| compound | theory | remark | cell pressure [GPa] |
|---|---|---|---|
| amorphous Si82H18 at 2.229 g/cm³ | r2SCAN+rVV10 | a learned potential made the glass | 2.7 |
| melt-quenched amorphous Si-H (23 at.% H, balance Si, ρ = 2.113 g/cm³) | r2SCAN+rVV10 | a learned potential made the glass | 1.9 |
| melt-quenched amorphous Si-N-H (22 at.% N and 8 at.% H, balance Si, ρ = 2.144 g/cm³) | r2SCAN+rVV10 | a learned potential made the glass | -3.5 |